Ag₃Sb [No. 59] by MACE-MPA-0 (machine-learned potential) => lowest zone-centre optic mode frequency (negative when imaginary) 46.32 cm⁻¹
SnSi3 [Pmmn], -2.25% biaxial strain in the (010) plane by PET-OMat-S (machine-learned potential) => lowest zone-centre optic mode frequency (negative when imaginary) 71.04 cm⁻¹
AgTeF₆ [No. 225], +2.4% biaxial strain in the (111) plane by PET-MAD-S 1.6 (machine-learned potential) => lowest zone-centre optic mode frequency (negative when imaginary) 27.04 cm⁻¹
BaCdBO3F [P-6] by PBEsol => lowest zone-centre optic mode frequency (negative when imaginary) 54.26 cm⁻¹, orientationally averaged electronic relative permittivity εr,∞ 3.245, directionally averaged long-wavelength refractive index 1.801, refractive index difference ne − no -0.067